Calculated properties

C10H10Cu2O12 (#14) / r2SCAN+rVV10 shifted to the HSE06 gap / refractive index n for 589 nm light polarised at 29° to the c axis: 1.62 / refractive index at 589 nm for light polarized at 54° to a: 1.74 / refractive index n_b at 589 nm: 1.80